Calculated properties

PBEsol, harmonic, at constant volume run on cubic ZnIn₂S₄ finished: harmonic heat capacity at 298 K by PBEsol = 160.3 J/(mol K)
PBEsol, harmonic, at constant volume run on tetragonal MnNi₃Be₄ in I4/mmm, element: Be finished: harmonic heat capacity at 298 K by PBEsol = 154.4 J/(mol K)
PBEsol, harmonic, at constant volume run on Tl2ZnSnSe4 in I-42m finished: harmonic heat capacity at 298 K by PBEsol = 193.6 J/(mol K)
PBEsol, harmonic, at constant volume run on LiPF6 in R-3 finished: harmonic heat capacity at 298 K by PBEsol = 144.8 J/(mol K)